First-principles data

crystal, space group, functional, volume of the unit cell [Å³], number of atoms in the cell, volume per atom [Å³]
Sr₄MgZnN₄, "Cmmm, #65", SevenNet-l3i5 (machine-learned potential), 399.3, 20, 19.97